Simulation summary

Compound & Space group & Theory & Imaginary part of the interband dielectric function at 3 eV & Imaginary part of the interband dielectric function at 5 eV \\
\hline
vanadium platinum phosphide (VPt5P) & P4/mmm & r2SCAN & 22 & 9.2 \\